Computed values

crystal & space group & functional & result \\
\hline
FeNiPt2 & I4/mmm, no. 139 & r2SCAN & saturation magnetization 1.07 T; spin polarization at the Fermi level -66 % \\
Pu2O(PO4)2 & Cmce, no. 64 & r2SCAN & saturation magnetization 0.47 T \\